Computed values

crystal & symmetry & system & functional & result \\
\hline
YGaN$_{2}$ & P3m1 & -1% biaxial strain in the (0001) plane & GLLB-SC & computed minimum direct band gap 2.578 eV \\
CaPtP & I4$_{1}$md & - & PBEsol with the coupling to phonons & Sommerfeld constant γ 3.19 mJ/(mol K²) \\